Calculated properties

Formula, Symmetry, Case, Theory, Magnetic moment [μ_B/atom]
ZnCa3Sr, P21/m, -, r2SCAN, 0.0
Co3Pd4Ni, Pmm2, -1% uniaxial strain along [010], HSE12s, 1.1
UPdCu4, F-43m, -, r2SCAN, 0.0
Ti5NbO12, C2/m, -, r2SCAN+U, 0.1
ZrNiRhPd, Pmmm, -, r2SCAN, 0.1
Hf2PtAl, Amm2, -, r2SCAN, 0.0
Au4RhTi, Cm, -, r2SCAN, 0.0
LuNiC2, Cm, -, r2SCAN, 0.0